First-principles data

formula; symmetry; method; remark; result
CsRb2CeCl8; P2/m; r²SCAN+rVV10; -; "distance to the convex hull 43 meV atom⁻¹; atomization energy per atom 3.61 eV/atom; density of states at the Fermi level 0.07 per eV per atom; band-structure Sommerfeld coefficient γ_band 2.2 mJ/(mol K²); ρ_calc 3.25 g cm⁻³"
Hf4CoAg; P4/mmm; PBEsol+DMFT; -; γ 15.684 mJ/(mol K²)
BiTiO3; R-3c; PBEsol+DMFT; -; γ 7.005 mJ/(mol K²)
CeAc3N4; Pmn21; r²SCAN; -; "distance to the convex hull 22 meV atom⁻¹; atomization energy per atom 5.58 eV/atom; density of states at the Fermi level 0.36 per eV per atom; band-structure Sommerfeld coefficient γ_band 6.80 mJ/(mol K²); ρ_calc 9.00 g cm⁻³; formation energy with SOC -1.373 eV/atom"
inverse perovskite Sc3AlN; -; PBEsol; -; "min. optical phonon freq. at Γ (imag. as negative) 222.4 1/cm; average linear thermal expansion coefficient at room temperature 7.704 ppm/K; macroscopic Grüneisen parameter at room temperature 1.264; heat capacity at constant pressure (300 K) 108.70 J/(mol K); entropy (298.15 K) 111.50 J/(mol K)"
LaPtAu4; R3m; r²SCAN; -; "distance to the convex hull 11 meV atom⁻¹; atomization energy per atom 4.51 eV/atom; density of states at the Fermi level 0.55 per eV per atom; band-structure Sommerfeld coefficient γ_band 7.80 mJ/(mol K²); ρ_calc 15.59 g cm⁻³; formation energy with SOC -0.615 eV/atom"
Ti2VMo; F-43m; r²SCAN; -; "distance to the convex hull 62 meV atom⁻¹; atomization energy per atom 4.93 eV/atom; density of states at the Fermi level 1.19 per eV per atom; band-structure Sommerfeld coefficient γ_band 11.24 mJ/(mol K²); ρ_calc 6.39 g cm⁻³"
Ni5Pt6Sn; Immm; r²SCAN; -; "distance to the convex hull 27 meV atom⁻¹; atomization energy per atom 5.23 eV/atom; density of states at the Fermi level 0.92 per eV per atom; band-structure Sommerfeld coefficient γ_band 26.0 mJ/(mol K²); ρ_calc 15.85 g cm⁻³; formation energy with SOC -0.167 eV/atom"
La2Rh; Fm-3m; PBEsol+DMFT; -; γ 6.336 mJ/(mol K²)
CeAlGeO; P4/nmm; r²SCAN; -; "distance to the convex hull 52 meV atom⁻¹; atomization energy per atom 5.40 eV/atom; density of states at the Fermi level 0.27 per eV per atom; band-structure Sommerfeld coefficient γ_band 2.56 mJ/(mol K²); ρ_calc 5.63 g cm⁻³"
AgBi2S3Cl; P21/m; r²SCAN; -; "isochoric molar heat capacity at 50 K 76.3 J/(mol K); isochoric molar heat capacity at 100 K 125.3 J/(mol K); isochoric molar heat capacity at 200 K 157.5 J/(mol K); isochoric molar heat capacity at 298 K 166.6 J/(mol K); isochoric molar heat capacity at 600 K 172.2 J/(mol K); isochoric molar heat capacity at 1000 K 173.6 J/(mol K)"
SrAu; P21/m; r²SCAN; -; "distance to the convex hull 0.0 meV atom⁻¹; atomization energy per atom 3.43 eV/atom; density of states at the Fermi level 0.49 per eV per atom; band-structure Sommerfeld coefficient γ_band 2.32 mJ/(mol K²); ρ_calc 8.03 g cm⁻³; formation energy with SOC -0.818 eV/atom"
amorphous In87W13 oxide; -; r²SCAN+rVV10; a learned potential made the glass; "vibrational entropy at room temperature 2.69 k_B per atom; zero-point energy 62.6 meV atom⁻¹"
Mn3WO6; R3; r²SCAN+U; -; "phonon contribution to the entropy (T = 50 K) 14 J/(mol K); phonon contribution to the entropy (T = 100 K) 54 J/(mol K); phonon contribution to the entropy (T = 200 K) 141 J/(mol K); phonon contribution to the entropy (T = 298 K) 213 J/(mol K); phonon contribution to the entropy (T = 600 K) 365 J/(mol K); phonon contribution to the entropy (T = 1000 K) 488 J/(mol K)"
LaGaBi2; P21/m; r²SCAN+rVV10; -; "distance to the convex hull 135 meV atom⁻¹; atomization energy per atom 3.65 eV/atom; density of states at the Fermi level 0.44 per eV per atom; band-structure Sommerfeld coefficient γ_band 4.12 mJ/(mol K²); ρ_calc 9.14 g cm⁻³; formation energy with SOC -0.548 eV/atom"
Ba3RuO5; Immm; PBEsol+DMFT; -; γ 68.238 mJ/(mol K²)